Within r²SCAN, monoclinic Ti4AuSi4 (space group #12) is found to have a unscreened plasma energy of free electrons of 2.76 eV, a least unscreened plasma energy over polarisations of 2.54 eV, a lowest plasmon of 18.10 eV, a sunlight absorbed by an opaque piece of 46 %, a daylight through a 10 nm film of 26 % and a width of hyperbolic range of 0.00 eV.